DFT results

When NbW2 [Fmmm] is calculated with DFT (r2SCAN), the mean Bader effective charge Q$_B$ of Nb is 0.51 e and the mean Bader effective charge Q$_B$ of W is -0.25 e. We ran DFT (r2SCAN) on Ba$_5$Ti$_2$N$_6$ [P$\bar{1}$] and found that its mean Bader effective charge Q$_B$ of Ba is 1.34 e, its mean Bader effective charge Q$_B$ of Ti is 1.91 e and its mean Bader effective charge Q$_B$ of N is -1.75 e. We ran DFT (r2SCAN) on Hf$_2$BSb [P6$_3$/mmc] and found that its mean Bader effective charge Q$_B$ of Hf is 1.62 e, its mean Bader effective charge Q$_B$ of B is -2.16 e and its mean Bader effective charge Q$_B$ of Sb is -1.07 e. When AgSn2GeTe4 [P2/m] is calculated with r2SCAN+rVV10, the mean Bader effective charge Q$_B$ of Ag is 0.20 e, the mean Bader effective charge Q$_B$ of Sn is 0.70 e, the mean Bader effective charge Q$_B$ of Ge is 0.42 e and the mean Bader effective charge Q$_B$ of Te is -0.51 e. We ran r2SCAN+rVV10 on Rb2ZrTiS5 [Cmc21] and found that its mean Bader effective charge Q$_B$ of Rb is 0.82 e, its mean Bader effective charge Q$_B$ of Zr is 2.12 e, its mean Bader effective charge Q$_B$ of Ti is 1.79 e and its mean Bader effective charge Q$_B$ of S is -1.11 e. When K3HfS3 [C2/m] is calculated with r2SCAN+rVV10, the mean Bader effective charge Q$_B$ of K is 0.80 e, the mean Bader effective charge Q$_B$ of Hf is 1.74 e and the mean Bader effective charge Q$_B$ of S is -1.38 e. When C$_4$S$_3$Cl$_4$ [P$\bar{1}$] is calculated with r2SCAN+rVV10, the mean Bader effective charge Q$_B$ of C is -0.08 e, the mean Bader effective charge Q$_B$ of S is 0.38 e and the mean Bader effective charge Q$_B$ of Cl is -0.20 e. We ran DFT (r2SCAN) on Mg$_2$Ni$_3$Al$_9$ [C2/c] and found that its mean Bader effective charge Q$_B$ of Mg is 1.60 e, its mean Bader effective charge Q$_B$ of Ni is -3.69 e and its mean Bader effective charge Q$_B$ of Al is 0.87 e.